First-principles data

Ca₂Mg₅Ag₃ intermetallic [Cmc2₁, #36] by DFT (r2SCAN) → Ag 4d orbital occupancy per atom 9.9, centroid of the occupied Ag 4d PDOS (EF = 0) -5.32 eV
Hg₃GeTe₂F₆ [C2/m, #12] by r²SCAN+rVV10 → Hg 5d orbital occupancy per atom 9.9, normalized first moment of the occupied Hg 5d projected density of states about the VBM -5.54 eV, Ge 4s orbital occupancy per atom 0.5, normalized first moment of the occupied Ge 4s projected density of states about the VBM -7.90 eV, Ge 4p orbital occupancy per atom 0.7, normalized first moment of the occupied Ge 4p projected density of states about the VBM -5.00 eV
Y2Rh2Sn [C2/c] by DFT (r2SCAN) → Y 4d orbital occupancy per atom 1.9, centroid of the occupied Y 4d PDOS (EF = 0) -2.37 eV, Rh 4d orbital occupancy per atom 8.4, centroid of the occupied Rh 4d PDOS (EF = 0) -2.47 eV, Sn 5s orbital occupancy per atom 1.3, centroid of the occupied Sn 5s PDOS (EF = 0) -8.18 eV
MnSiF₆·6H₂O [P3̄, #147] by r²SCAN+U+rVV10 → O 2p orbital occupancy per atom 5.1, normalized first moment of the occupied O 2p projected density of states about the VBM -5.02 eV, F 2p orbital occupancy per atom 5.6, normalized first moment of the occupied F 2p projected density of states about the VBM -5.21 eV
C3H16N6O2S3 [C2/c] by r²SCAN+rVV10 → N 2p orbital occupancy per atom 4.0, normalized first moment of the occupied N 2p projected density of states about the VBM -5.86 eV, S 3p orbital occupancy per atom 4.5, normalized first moment of the occupied S 3p projected density of states about the VBM -1.29 eV
Ba₂Cd₃In intermetallic [Cm, #8] by DFT (r2SCAN) → Ba 5p orbital occupancy per atom 6.0, centroid of the occupied Ba 5p PDOS (EF = 0) -14.12 eV, Cd 4d orbital occupancy per atom 10, centroid of the occupied Cd 4d PDOS (EF = 0) -8.96 eV, In 5s orbital occupancy per atom 1.7, centroid of the occupied In 5s PDOS (EF = 0) -5.08 eV
C26H36Cd2N2S6 [P-1] by r²SCAN+rVV10 → C 2p orbital occupancy per atom 2.9, normalized first moment of the occupied C 2p projected density of states about the VBM -5.95 eV, S 3p orbital occupancy per atom 4.6, normalized first moment of the occupied S 3p projected density of states about the VBM -2.38 eV
NaVOF₄·H₂O [Pna2₁, #33] by DFT (r2SCAN) → V 3d orbital occupancy per atom 2.7, normalized first moment of the occupied V 3d projected density of states about the VBM -2.99 eV, O 2p orbital occupancy per atom 4.7, normalized first moment of the occupied O 2p projected density of states about the VBM -1.85 eV, H 1s orbital occupancy per atom 0.3, normalized first moment of the occupied H 1s projected density of states about the VBM -5.66 eV
Eu(NO₃)₃ [P2₁/c, #14] by r²SCAN+rVV10 → O 2p orbital occupancy per atom 4.4, normalized first moment of the occupied O 2p projected density of states about the VBM -3.33 eV
YbIn₂ intermetallic [P6₃/mmc, #194] by DFT (r2SCAN) → Yb 5d orbital occupancy per atom 1.8, centroid of the occupied Yb 5d PDOS (EF = 0) -3.33 eV, Yb 4f orbital occupancy per atom 13.8, centroid of the occupied Yb 4f PDOS (EF = 0) -0.30 eV, In 5s orbital occupancy per atom 0.9, centroid of the occupied In 5s PDOS (EF = 0) -6.29 eV
silver cadmium telluride Ag₆CdTe₄ [I4̄2m, #121] by r²SCAN+rVV10 → Ag 4d orbital occupancy per atom 9.9, centroid of the occupied Ag 4d PDOS (EF = 0) -4.60 eV, Cd 4d orbital occupancy per atom 10, centroid of the occupied Cd 4d PDOS (EF = 0) -9.17 eV, Te 5s orbital occupancy per atom 1.9, centroid of the occupied Te 5s PDOS (EF = 0) -11.57 eV
zirconium tantalum ruthenium boride Zr₂TaRu₅B₂ [P4/mbm, #127] by DFT (r2SCAN) → Zr 4d orbital occupancy per atom 2.8, centroid of the occupied Zr 4d PDOS (EF = 0) -2.60 eV, Ta 5d orbital occupancy per atom 3.7, centroid of the occupied Ta 5d PDOS (EF = 0) -2.90 eV, Ru 4d orbital occupancy per atom 7.3, centroid of the occupied Ru 4d PDOS (EF = 0) -2.70 eV